DFT results

| Crystal | Symmetry | System | Theory | Result |
|---|---|---|---|---|
| trigonal Sr3Au4Zn2Al2 | P-3m1 | - | DFT-r2SCAN | ε2 at 3 eV excluding the intraband (Drude) term 8.3; ε2 at 5 eV excluding the intraband (Drude) term 4.2 |
| Ba2Pd6SnGe | C2/m | - | DFT-r2SCAN | intraband plasma frequency 3.34 eV; r.m.s. Fermi speed 4.80 ×10⁵ m/s; product of electrical resistivity ρ and carrier mean free path λ 22.8 ×10⁻¹⁶ Ω m²; plasma frequency along the direction where it is lowest 3.32 eV; maximum plasma energy ħω_p 3.37 eV; electrical resistivity times electron mean free path (ρ·λ) for transport along the best axis 20.7 ×10⁻¹⁶ Ω m² |
| monoclinic CuZn2IrO6 | P2_1/c | (10-2) facet, outermost layer a half layer of Cu, subsurface O, from the bulk band edges | DFT-HSE06 | surface electron affinity χ 5.4 eV |
| tetragonal barium tetrafluorostannate | - | - | r2SCAN+rVV10 and r2SCAN | dominant Raman mode frequency 50 cm⁻¹; percentage contribution of the strongest mode to the total integrated Raman intensity 23; scattering efficiency per unit path length and solid angle of the strongest Raman peak 67 ×10⁻⁹ per cm per sr; Raman scattering efficiency integrated over the whole spectrum 290 ×10⁻⁹ per cm per sr; average electronic permittivity εel 3.10 |
| rhombohedral Ba3Be3AsP2H3 | R3 | - | DFT-PBEsol | mean atomic volume 17 Å³ per atom |
| tetragonal Sc7Si3 | P4/mmm | - | DFT-r2SCAN | formation energy per atom -0.4 eV/atom |
| Au2CuSn | R3m | -1% biaxial strain in the (10-10) plane | DFT-PBEsol | calculated energy gap 0.0 eV |
| orthorhombic MgP8N14 | Cmcm | - | r2SCAN shifted to the HSE06 gap | refractive index in the long-wavelength limit 1.99; high-frequency dielectric constant 3.95; real part of the complex refractive index at 589 nm 2.02; optical birefringence (λ → ∞) 0.007; double refraction for 589 nm light 0.009; constringence 48 |